r²SCAN gives In2PdNi (P4/mmm) (remark: without LO-TO splitting) a highest phonon wavenumber at q = 0 (without LO–TO splitting) of 190 1/cm.